Calculated properties

Crystal  Method  Remark  Result
bilayer with BiTeBr on top of In2Se3-down  r2SCAN+rVV10  unreliable, as it has next to no gap  adhesion energy 10.31 meV Å⁻²; vertical distance between the layers 3.469 angstrom
bilayer with SnS on top of GaTe  r2SCAN+rVV10  -  adhesion energy 15.94 meV Å⁻²; vertical distance between the layers 3.536 angstrom; interface dipole Δ 0.071 eV
In2Se3-tet on MgPSe3  r2SCAN+rVV10  -  adhesion energy 11.8 meV Å⁻²; vertical distance between the layers 3.61 angstrom; interface dipole Δ 0.0291 eV
MoTeSe on PtSSe  r2SCAN+rVV10  -  adhesion energy 16.1 meV Å⁻²; vertical distance between the layers 3.48 angstrom; interface dipole Δ 0.0302 eV
Mo0.75W0.25Te2 on PtTe2  r2SCAN+rVV10  -  adhesion energy 15.65 meV Å⁻²; vertical distance between the layers 3.831 angstrom; interface dipole Δ -0.095 eV
SnS2 on HfS2  r2SCAN+rVV10  -  adhesion energy 13.03 meV Å⁻²; vertical distance between the layers 3.359 angstrom; interface dipole Δ -0.038 eV
Mo0.75W0.25Se2 on MoSe2  r2SCAN+rVV10  -  adhesion energy 17.28 meV Å⁻²; vertical distance between the layers 3.544 angstrom; interface dipole Δ 0.015 eV
bilayer with MoSTe on top of GaGeTe  r2SCAN+rVV10  -  adhesion energy 14.8 meV Å⁻²; vertical distance between the layers 3.91 angstrom; interface dipole Δ -0.0105 eV
ZrNI on ZrSSe  r2SCAN+rVV10  -  adhesion energy 14.34 meV Å⁻²; vertical distance between the layers 3.617 angstrom; interface dipole Δ -0.127 eV
bilayer with WSi2N4 on top of SiH  r2SCAN+rVV10  -  adhesion energy 11.2 meV Å⁻²; vertical distance between the layers 2.58 angstrom; interface dipole Δ -0.0702 eV
PtSSe on WTeS  r2SCAN+rVV10  -  adhesion energy 16.27 meV Å⁻²; vertical distance between the layers 3.418 angstrom; interface dipole Δ -0.066 eV
bilayer with MoSeS on top of HfSeS  r2SCAN+rVV10  -  adhesion energy 15.4 meV Å⁻²; vertical distance between the layers 3.36 angstrom; interface dipole Δ 0.0150 eV